r²SCAN+rVV10 predicts that C4H6CuO6 in P2_1/c, monoclinic has an O 2p PDOS per atom integrated over occupied states of 4.7 and an occupied O 2p band center relative to the valence band maximum of -4.35 eV.

r²SCAN predicts that Hf5Mn4Co in P4/mmm has an average Bader volume of Hf of 15.3 Å3, an average Bader volume of Mn of 17.9 Å3 and an average Bader volume of Co of 17.6 Å3.